According to PBEsol+DMFT, YTi3 (Cmcm) has an electronic specific heat coefficient of 9.824 mJ/(mol K²).
At the PBEsol+DMFT level, Nb2Co5Ni (Cmmm) shows an electronic specific heat coefficient of 57.320 mJ/(mol K²).
At the PBEsol+DMFT level, a HfTi2Ga2(100) slab (P4/mbm) (3.6 Å film) shows an electronic specific heat coefficient of 19.130 mJ/(mol K²).
According to PBEsol+DMFT, TiHfCAs (P-6m2) has an electronic specific heat coefficient of 6.848 mJ/(mol K²).
At the PBEsol+DMFT level, Zr5TiN6 (P-6m2) shows an electronic specific heat coefficient of 7.21 mJ/(mol K²).
At the PBEsol+DMFT level, an YRhPO(100) slab (P4/nmm) (3.9 Å film) shows an electronic specific heat coefficient of 13.176 mJ/(mol K²).
According to PBEsol+DMFT, Ti2Si (I4/mcm) has an electronic specific heat coefficient of 4.098 mJ/(mol K²).
According to PBEsol+DMFT, ScNiBi2 (P4/nmm) has an electronic specific heat coefficient of 5.348 mJ/(mol K²).
At the PBEsol+DMFT level, Ti6CrGa5 (Immm) shows an electronic specific heat coefficient of 19.98 mJ/(mol K²).
At the PBEsol+DMFT level, CoRh3Se8 (R-3m) shows an electronic specific heat coefficient of 16.20 mJ/(mol K²).
According to PBEsol+DMFT, LaRuN2 (P3121) has an electronic specific heat coefficient of 9.812 mJ/(mol K²).
According to PBEsol+DMFT, C15 ZrCo2 (Fd-3m) has an electronic specific heat coefficient of 13.143 mJ/(mol K²).
At the PBEsol+DMFT level, Co3Al4 (R3m) shows an electronic specific heat coefficient of 52.654 mJ/(mol K²).
According to PBEsol+DMFT, Zn5NiSe8 (F-43m) has an electronic specific heat coefficient of 32.12 mJ/(mol K²).
According to PBEsol+DMFT, a Ti4CrAlC2(11-20) slab (P-6m2) (4.5 Å film) has an electronic specific heat coefficient of 23.904 mJ/(mol K²).
According to PBEsol+DMFT, RuRhNi3Al5 (P4mm) has an electronic specific heat coefficient of 11.83 mJ/(mol K²).